InAl2P2N (I-4m2) / PET-OMAD-S (machine-learned potential) / heat of formation -0.5 eV per atom